First-principles data

At the r2SCAN level, Ba2MoO5 (P1) (remark: without LO-TO splitting) shows a highest optical phonon frequency at Γ of 891 cm⁻¹.